| Formula | Space group | System | Method | Remark | Result | measured |
|---|---|---|---|---|---|---|
| CaMg3Pt2 | C2/m | - | r2SCAN meta-GGA | - | convex hull distance ΔE_hull 77 meV/atom; atomisation energy per atom 3.82 eV/atom; density of states at the Fermi energy 0.36 per eV per atom; unrenormalized Sommerfeld coefficient γ0 5.10 mJ/(mol K²); density 6.75 g/cm^3; formation energy E_f calculated with spin–orbit coupling (SOC) -0.696 eV/atom | - |
| In2La | Imma, No. 74 | - | r2SCAN meta-GGA | - | convex hull distance ΔE_hull 0.0 meV/atom; atomisation energy per atom 3.58 eV/atom; density of states at the Fermi energy 0.43 per eV per atom; unrenormalized Sommerfeld coefficient γ0 3.06 mJ/(mol K²); density 7.17 g/cm^3 | - |
| ZrBaSi2O7 | P21/c, No. 14 | - | r2SCAN meta-GGA | - | vibrational entropy S_vib at T = 50 K 15 J/(mol K); vibrational entropy S_vib at T = 100 K 52 J/(mol K); vibrational entropy S_vib at T = 200 K 130 J/(mol K); vibrational entropy S_vib at T = 298 K 198 J/(mol K); vibrational entropy S_vib at T = 600 K 350 J/(mol K); vibrational entropy S_vib at T = 1000 K 480 J/(mol K) | - |
| CuCo2MnN | P4/mmm, No. 123 | - | r2SCAN meta-GGA | - | convex hull distance ΔE_hull 136 meV/atom; atomisation energy per atom 4.37 eV/atom; density of states at the Fermi energy 0.59 per eV per atom; unrenormalized Sommerfeld coefficient γ0 6.90 mJ/(mol K²); density 7.68 g/cm^3 | - |
| AlTiY | P4/nmm, No. 129 | - | PBEsol+DMFT | - | γ 9.888 mJ/(mol K²) | - |
| Ga5Ba2Ge3 | P-4m2, No. 115 | - | r2SCAN meta-GGA | - | convex hull distance ΔE_hull 82 meV/atom; atomisation energy per atom 3.40 eV/atom; density of states at the Fermi energy 0.25 per eV per atom; unrenormalized Sommerfeld coefficient γ0 5.9 mJ/(mol K²); density 6.09 g/cm^3 | - |
| Ag5Pt3 | R-3m, No. 166 | - | r2SCAN meta-GGA | - | convex hull distance ΔE_hull 16 meV/atom; atomisation energy per atom 3.97 eV/atom; density of states at the Fermi energy 0.40 per eV per atom; unrenormalized Sommerfeld coefficient γ0 7.44 mJ/(mol K²); density 14.33 g/cm^3; formation energy E_f calculated with spin–orbit coupling (SOC) -0.034 eV/atom | - |
| Zn6Au2Cu3 | Imm2, No. 44 | - | r2SCAN meta-GGA | - | convex hull distance ΔE_hull 65 meV/atom; atomisation energy per atom 2.58 eV/atom; density of states at the Fermi energy 0.23 per eV per atom; unrenormalized Sommerfeld coefficient γ0 5.9 mJ/(mol K²); density 10.33 g/cm^3; formation energy E_f calculated with spin–orbit coupling (SOC) -0.102 eV/atom | - |
| BiPd2Y5 | I4/mcm, No. 140 | - | r2SCAN meta-GGA | - | convex hull distance ΔE_hull 4 meV/atom; atomisation energy per atom 4.64 eV/atom; density of states at the Fermi energy 0.71 per eV per atom; unrenormalized Sommerfeld coefficient γ0 13.36 mJ/(mol K²); density 6.84 g/cm^3; formation energy E_f calculated with spin–orbit coupling (SOC) -0.745 eV/atom | - |
| iron carbide (Fe3C) | R-3c, No. 167 | - | r2SCAN meta-GGA | - | convex hull distance ΔE_hull 157 meV/atom; atomisation energy per atom 5.25 eV/atom; density of states at the Fermi energy 0.47 per eV per atom; unrenormalized Sommerfeld coefficient γ0 4.44 mJ/(mol K²); density 7.33 g/cm^3 | Fe3C (Pnma): Sommerfeld coefficient 6.24 mJ/(mol K²); Fe3C (cohenite (cementite), Pnma): density 7.68 g/cm³ (calculated from cell, X-ray) |
| Pd2Ni2Ti2ZrAs4 | Pm, No. 6 | - | r2SCAN meta-GGA | - | convex hull distance ΔE_hull 42 meV/atom; atomisation energy per atom 4.78 eV/atom; density of states at the Fermi energy 0.24 per eV per atom; unrenormalized Sommerfeld coefficient γ0 6.2 mJ/(mol K²); density 7.64 g/cm^3 | - |
| YFeSi | P4/nmm | - | r2SCAN meta-GGA | - | vibrational entropy S_vib at T = 50 K 5.7 J/(mol K); vibrational entropy S_vib at T = 100 K 24.9 J/(mol K); vibrational entropy S_vib at T = 200 K 61.2 J/(mol K); vibrational entropy S_vib at T = 298 K 87.3 J/(mol K); vibrational entropy S_vib at T = 600 K 137.1 J/(mol K); vibrational entropy S_vib at T = 1000 K 174.9 J/(mol K) | - |
| indium(I) iodide (InI) | Cmcm, No. 63 | - | r²SCAN+rVV10 | - | vibrational entropy S_vib at T = 50 K 35.2 J/(mol K); vibrational entropy S_vib at T = 100 K 65.8 J/(mol K); vibrational entropy S_vib at T = 200 K 99.2 J/(mol K); vibrational entropy S_vib at T = 298 K 118.8 J/(mol K); vibrational entropy S_vib at T = 600 K 153.6 J/(mol K); vibrational entropy S_vib at T = 1000 K 179.2 J/(mol K) | standard entropy 130 J/(mol K) (298 K) |
| Zn5Pt | Cmmm, No. 65 | - | r2SCAN meta-GGA | - | convex hull distance ΔE_hull 55 meV/atom; atomisation energy per atom 2.44 eV/atom; density of states at the Fermi energy 0.24 per eV per atom; unrenormalized Sommerfeld coefficient γ0 3.36 mJ/(mol K²); density 10.35 g/cm^3; formation energy E_f calculated with spin–orbit coupling (SOC) -0.258 eV/atom | - |
| Ni5Al | Cmmm, No. 65 | - | PBEsol+DMFT | - | γ 42.312 mJ/(mol K²) | - |
| Mn8Pd | I4/mmm, No. 139 | - | PBEsol+DMFT | - | γ 48.150 mJ/(mol K²) | - |
| perovskite-type Rh3YB | Pm-3m, No. 221 | - | r2SCAN meta-GGA | - | Cv (T = 50 K) 30.0 J/(mol K); Cv (T = 100 K) 69.5 J/(mol K); Cv (T = 200 K) 97.5 J/(mol K); Cv (T = 298 K) 109.0 J/(mol K); Cv (T = 600 K) 120.0 J/(mol K); Cv (T = 1000 K) 123.0 J/(mol K) | - |
| V2Hf2C3N | Pmmm, No. 47 | - | PBEsol+DMFT | - | γ 8.440 mJ/(mol K²) | - |
| half-Heusler FeTiSb | - | - | r2SCAN meta-GGA | - | convex hull distance ΔE_hull 22 meV/atom; atomisation energy per atom 4.32 eV/atom; density of states at the Fermi energy 0.40 per eV per atom; unrenormalized Sommerfeld coefficient γ0 2.85 mJ/(mol K²); density 6.94 g/cm^3; formation energy E_f calculated with spin–orbit coupling (SOC) -0.354 eV/atom | - |
| Co3Be2B | Cmmm | - | r²SCAN, harmonic | - | r2SCAN vibrational entropy at 298 K 99.6 J/(mol K); r2SCAN frequency of the highest-lying Γ phonon before the LO-TO correction 570 1/cm; r2SCAN imaginary soft-mode frequency (most negative value, 0 if none) 0 1/cm; lowest zone-center optical phonon frequency from r2SCAN (imaginary modes shown as negative) 160 1/cm; ⟨ωph⟩ (r2SCAN) 367 1/cm; zero-point energy (r2SCAN) 68.3 meV/atom | - |
| ZnHgS2 | P-4m2, No. 115 | - | r2SCAN meta-GGA | - | vibrational entropy S_vib at T = 50 K 28.8 J/(mol K); vibrational entropy S_vib at T = 100 K 60.4 J/(mol K); vibrational entropy S_vib at T = 200 K 111.2 J/(mol K); vibrational entropy S_vib at T = 298 K 146.4 J/(mol K); vibrational entropy S_vib at T = 600 K 213.2 J/(mol K); vibrational entropy S_vib at T = 1000 K 263.6 J/(mol K) | - |
| non-crystalline Al2O3-HfO2 (35.1 mol% Al2O3, balance HfO2) | - | - | r²SCAN+rVV10 | a learned potential made the glass | vibrational contribution to the entropy at room temperature 2.01 k_B per atom; zero-point vibrational energy (ZPVE) 78.9 meV/atom | - |
| InAl3N4 | Pm | - | PET-OMAD-S (machine-learned potential) | - | softest optical mode frequency at q = 0 (negative if unstable) 129.4 1/cm; direction-averaged CLTE at room temperature 3.796 ×10⁻⁶ K⁻¹; Grüneisen parameter at room temperature 0.851; isobaric heat capacity Cp at room temperature 133.36 J/(mol K); standard entropy at 298.15 K 107.28 J/(mol K) | - |
| InGa3Al2N6 | Pmm2 | - | PET-OMAD-S (machine-learned potential) | - | softest optical mode frequency at q = 0 (negative if unstable) 89.71 1/cm; direction-averaged CLTE at room temperature 3.577 ×10⁻⁶ K⁻¹; Grüneisen parameter at room temperature 0.755; isobaric heat capacity Cp at room temperature 210.2 J/(mol K); standard entropy at 298.15 K 194.4 J/(mol K) | - |
| ZrB | Pnma | - | r2SCAN meta-GGA | - | convex hull distance ΔE_hull 60 meV/atom; atomisation energy per atom 6.68 eV/atom; density of states at the Fermi energy 0.58 per eV per atom; unrenormalized Sommerfeld coefficient γ0 2.74 mJ/(mol K²); density 6.23 g/cm^3 | ZrB (NaCl type, Fm-3m): density 6.5 g/cm³ |
| CoIr6Ru5 | Immm, No. 71 | (001) surface, 5.7-Å-thick slab | PBEsol+DMFT | - | γ 71.08 mJ/(mol K²) | - |
| Sr2GeSe2S2 | Ama2, No. 40 | - | r²SCAN+rVV10 | - | vibrational entropy S_vib at T = 50 K 35.0 J/(mol K); vibrational entropy S_vib at T = 100 K 95.9 J/(mol K); vibrational entropy S_vib at T = 200 K 189.0 J/(mol K); vibrational entropy S_vib at T = 298 K 252.0 J/(mol K); vibrational entropy S_vib at T = 600 K 369.6 J/(mol K); vibrational entropy S_vib at T = 1000 K 457.8 J/(mol K) | - |
| La2CoGa | P21/m | - | r2SCAN meta-GGA | - | convex hull distance ΔE_hull 138 meV/atom; atomisation energy per atom 4.10 eV/atom; density of states at the Fermi energy 0.89 per eV per atom; unrenormalized Sommerfeld coefficient γ0 8.44 mJ/(mol K²); density 6.64 g/cm^3 | - |
| Ni5Al3 with Fe on 5 of 15 Ni sites and In on 4 of 9 Al sites | - | - | r2SCAN meta-GGA | it fails the test of stability | relative formation volume ΔVf/V_elements -11.2 %; ΔHf -0.193 eV/atom; reaction energy for formation from competing phases 0.18 eV/atom | - |
| FeSi-type chromium monogermanide (CrGe) | - | -0.75% uniaxial strain parallel to [111] | PBEsol+DMFT | - | γ 13.052 mJ/(mol K²) | - |
| Pt5Cr | P4/mmm, No. 123 | biaxial ε∥ = -0.5%, (001) plane | PBEsol+DMFT | - | γ 24.516 mJ/(mol K²) | - |
| PtCo2W | I-4m2, No. 119 | (100) surface, 3.7-Å-thick slab | PBEsol+DMFT | - | γ 102.64 mJ/(mol K²) | - |